Simulation summary

compound  space group  system  method  remark  result
UCdSr₂O₆  P2₁/c  -  r2SCAN meta-GGA  -  rms displacement at 298 K (Sr, a) 0.090 Å; rms displacement at 298 K (Sr, b) 0.089 Å; rms displacement at 298 K (Sr, c) 0.094 Å; rms displacement at 298 K (Cd, a) 0.079 Å; rms displacement at 298 K (Cd, b) 0.076 Å; rms displacement at 298 K (Cd, c) 0.076 Å
(VO)2P2O7  Pbcn  -  r2SCAN+U  -  electron mass (along c) 1.0 m_e
AlV₂As₃  P6₃/mmc  -  r2SCAN+rVV10  -  density 5.78 g/cm³; energy above competing phases 202 meV/atom; cohesive energy 4.25 eV/atom; states at Fermi level 0.28 per eV per atom
LiCl(001) (rock salt type)–Pd(111) interface  -  -  r2SCAN+rVV10  -  spacing 2.70 Å
antifluorite lithium oxide  -  vacancy on the Li sublattice, in the growth limit that most favours this defect  r2SCAN with HSE06 band edges  further charges may be stable  formation energy with Fermi level in mid gap -0.66 eV
ZrSiO4  I41/amd  La on Zr's site next to interstitial H  HSE06 hybrid DFT  -  binding energy (positive if they attract) (La_Zr(+1) + H_i(+1) → La_Zr–H_i(+2)) 0.12 eV; binding energy (positive if they attract) (La_Zr(-1) + H_i(+1) → La_Zr–H_i(0)) 0.48 eV; binding energy (positive if they attract) (La_Zr(-1) + H_i(-1) → La_Zr–H_i(-2)) -0.04 eV
Pt₅Fe₄W  P4/mmm  -  r2SCAN meta-GGA  metallic, and in good metals electrons carry most of the heat  bulk over shear modulus 2.20; longitudinal sound speed 4.79 km/s; transverse sound speed 2.55 km/s; mean sound speed 2.85 km/s; Debye temperature 350 K; minimum lattice thermal conductivity 0.94 W/(m K)
AlInCu₂S₄  I4̄  hole-type charge carriers  HSE06+SOC  -  Seebeck coefficient at 900 K (doping 1e+18 per cm³) 788 μV/K; Seebeck coefficient at 900 K (doping 1e+19 per cm³) 590 μV/K; Seebeck coefficient at 900 K (doping 1e+20 per cm³) 392 μV/K; Seebeck coefficient at 900 K (doping 1e+21 per cm³) 200 μV/K
Sc2SnP  R-3m  -  r2SCAN meta-GGA  -  field gradient Vzz (Sc) -0.15 ×10²¹ V/m²; field gradient's asymmetry (Sc) 0.00; quadrupole coupling size (Sc) 0.813 MHz; highest NQR line (Sc) 0.174 MHz; field gradient Vzz (Sn) -31.8 ×10²¹ V/m²; field gradient's asymmetry (Sn) 0.00
alpha-cristobalite GeO2  P41212  -  r2SCAN meta-GGA  -  magnetic moment 0.00 μB per atom
Sr₃Li₄Si₂N₆  C2/m  -  HSE06 hybrid DFT  -  electronic permittivity 4.49; refractive index 2.12; birefringence 0.083; reflectance below the gap 0.129; electronic polarisability 23.5 Å³ per formula unit
Mn6GaGe  P4/mmm  -  r2SCAN meta-GGA  -  magnetic moment 0.44 μB per atom